Computed values

When Ba$_3$MnO$_9$Ti$_2$ (P6$_3$mc) is calculated with r2SCAN+U, the vibrational free energy (50 K) is 60 meV/atom, the vibrational free energy (100 K) is 59 meV/atom, the vibrational free energy (200 K) is 49 meV/atom, the vibrational free energy (298 K) is 31 meV/atom, the vibrational free energy (600 K) is -61 meV/atom and the vibrational free energy (1000 K) is -239 meV/atom.